Calculations on wurtzite BP (space group P6$_3$mc) with PET-OMAD-S (machine-learned potential) yield a S at 298.15 K of 21.54 J/(mol K). In the lab, BP (zincblende, F-43m) shows a standard entropy of 26.8 J/(mol K) (298.15 K).

Calculations on TlSe-type InTe$_2$Tl with PET-OMAD-S (machine-learned potential) yield a S at 298.15 K of 216.56 J/(mol K).

Calculations on ordered Ge$_{0.125}$Si$_{0.875}$ (space group P3m1) with DFT (PBEsol) yield a S at 298.15 K of 21.34 J/(mol K).

Calculations on O3-NaCoO2 (space group R-3m) with DFT (PBEsol) yield a S at 298.15 K of 60.24 J/(mol K).